Rb3Ac2PuSe6 (C2/m) by r2SCAN+rVV10 → mean atomic volume 35 Å³ per atom
MgIrPtB (Amm2) by r2SCAN → CIELAB lightness L* 77, a* value 2, yellowness (b*) 8, chroma C* 8
AlSiAs (P3m1) by r2SCAN → modulus of elasticity in shear 51 GPa, elastic modulus 126 GPa
Sr2Al2Ge2Te (R-3m) by r2SCAN → mean atomic volume 27 Å³ per atom
BeZn5S5Se (P3m1) by PET-OMAD-S (machine-learned potential) → ΔHf -0.8 eV per atom
La3Ni3Sn (P6_3/m) by r2SCAN → worst-axis resistivity scaling figure of merit ρ0 × λ 71.2 ×10⁻¹⁶ Ω m²
GdCo2B2C (I4/mmm) by r2SCAN → slope of ln(magnetic moment) vs. ln(volume) 0.82, incompressibility K 184 GPa
Sr6PN2Cl3 (C2/m) by r2SCAN+rVV10 shifted to the HSE06 gap → refractive index along c* at a wavelength of 589 nm 2.26, refractive index at 589 nm for light polarized along b 2.30, RI at 589 nm (along a) 2.30
ZnGeP2 (zinc germanium phosphide) (P-4m2) by r2SCAN → vibrational free energy at 50 K 45 meV/atom, vibrational free energy at 100 K 43 meV/atom, vibrational free energy at 200 K 29 meV/atom, vibrational free energy at 298 K 7 meV/atom, vibrational free energy at 600 K -103 meV/atom, vibrational free energy at 1000 K -306 meV/atom
Ca4GeP4 (P42/nmc) by HSE06 with spin–orbit coupling → Sa (undoped, 600 K) -210 μV/K, Sa (undoped, 900 K) -167 μV/K, thermoelectric power of the undoped crystal parallel to the c axis at 600 K -325 μV/K, thermoelectric power of the undoped crystal parallel to the c axis at 900 K -226 μV/K
NpSe2Br2 (C2/m) by r2SCAN+rVV10 → ΔE_hull 49 meV/atom, E_coh per atom 3.98 eV per atom, density 6.00 g/cm^3, energy of formation including the spin-orbit interaction -1.310 eV per atom
AgIn(SO4)2 (C2/m), C on O's site, site 4i at 0.25 0 0.44 by r2SCAN with HSE06 band edges → double acceptor level (2-/-) above Ev 3.27 eV, double acceptor level (2-/-) below Ec 1.04 eV
Fe4In2O9 (R-3c) by r2SCAN+U → modulus of elasticity in shear 75 GPa, elastic modulus 198 GPa
2D heterostructure Bi2Te2S/InSe by r2SCAN+rVV10 with HSE06 band edges (remark: this method failed a lab check: barrier for holes) → band offset VBM(InSe) − VBM(Bi2Te2S) -0.770 eV
BaB4S7 (Pmn2_1), temp. 300 K by r2SCAN → 50% thermal conductivity accumulation frequency 47 cm-1, 90% thermal conductivity accumulation frequency 295 cm-1
LiAgUTe3 (Cmcm) by r2SCAN+rVV10 → ΔE_hull 66 meV/atom, E_coh per atom 3.82 eV per atom, density 6.94 g/cm^3, energy of formation including the spin-orbit interaction -0.767 eV per atom